Computed values

Y$_3$TaO$_7$ (C222$_1$), Mg$_{Y}$, site 8c at 0.23 0.27 0.26
functional: DD-RSH-CAM
(3+/2+) CTL above the VBM: 1.59 eV
(3+/2+) CTL below the CBM: 4.92 eV
(2+/+) CTL above the VBM: 1.93 eV
(2+/+) CTL below the CBM: 4.58 eV
(+/−) CTL above the VBM: 1.97 eV
(+/−) CTL below the CBM: 4.53 eV

amorphous Si$_{0.55}$B$_{0.45}$O$_{1.775}$
functional: r²SCAN+rVV10
remark: a learned potential made the glass
mean Z*_B: 2.25 e
mean Z*_O: -1.57 e
mean Z*_Si: 3.24 e